formula	symmetry	functional	mean coefficient of linear thermal expansion at T = 300 K [×10⁻⁶ K⁻¹]	mode-averaged Grüneisen parameter at T = 300 K	Cp(300 K) [J/(mol K)]	S at 298.15 K [J/(mol K)]
ZnAl2Se4	I-4	PET-OMAD-S (machine-learned potential)	9.275	0.711	160.79	231.56